DFT results

Calculations on Sr3Ce2NpN6 in No. 12 with r2SCAN yield a total magnetic moment of 3.0 μB/formula unit.